Simulation summary

## Fe6PtPdAg2 in P4mm
PBEsol results
remark: another spin order may be lower
magnetic moment: 16.98 μB per formula unit

## Ru7RhSi8 in Pm-3m, cubic
r2SCAN results
magnetic moment: 0.00 μB per formula unit

## SmMnSbO in P4/nmm, tetragonal
r2SCAN results
remark: 4f moments left out
magnetic moment: 0.00 μB per formula unit

## Pd2CuZn in P4/mmm, tetragonal
r2SCAN results
magnetic moment: 0.00 μB per formula unit

## Li4Cr5Ti3O16 in P2
r2SCAN+U results
remark: the magnetic order is undecided
magnetic moment: 0.00 μB per formula unit

## Zn2VN3 in Cmc21
r2SCAN results
magnetic moment: 0.00 μB per formula unit

## B2C3N2 in P-6, hexagonal
PBE results
magnetic moment: 0.00 μB per formula unit

## Sc2Cr17C2 in C2/m, monoclinic
PBE results
magnetic moment: 0.00 μB per formula unit